crystal; space group; system; functional; result
Rb2PdSSe(100); Cmc21, orthorhombic; film thickness 7.4 Å; r2SCAN meta-GGA; calculated band gap 0.84 eV
V2FePt2; C2/m, monoclinic; -; r²SCAN+SOC; spin magnetisation 0.08 T